| Formula | Method | Remark | Barrier height for holes going from the film to the substrate [eV] | Barrier height for electrons going from the substrate to the film [eV] |
|---|---|---|---|---|
| I-42d MgGeAs2(001) on Fm-3m BaO(100) | r2SCAN+rVV10 with HSE06 band edges | - | 1.37 | -0.343 |
| KSmS2(0001)/hexagonal molybdenum ditelluride (0001) heterointerface | r2SCAN+rVV10 with HSE06 band edges | 4f levels left out | 0.731 | 2.61 |
| NaErS2(10-14)/VFeSb(110) heterointerface | r2SCAN+rVV10 with HSE06 band edges | 4f levels left out | -1.77 | -0.08 |
| lanthanum oxysulfide (0001)/CuNbO3(110) heterointerface | r2SCAN+rVV10 with HSE06 band edges | - | -0.69 | 1.15 |
| lithium telluride (111)/sodium selenide (111) heterointerface | r2SCAN+rVV10 with HSE06 band edges | - | 0.261 | 0.234 |
| copper aluminum ditelluride (110)/cadmium tin phosphide (110) heterointerface, lattice match 3 | r2SCAN+rVV10 with dielectric-dependent hybrid r2SCAN band edges | this method missed its lab check | 0.26 | 1.21 |
| Fm-3m NaBr(100) on Pnma SrH2(011) | r2SCAN+rVV10 with HSE06 band edges | - | -1.14 | -0.0157 |
| Ia-3 La2O3(110) on F-43m InSb(110) | r2SCAN+rVV10 with HSE06 band edges | - | -2.05 | 2.77 |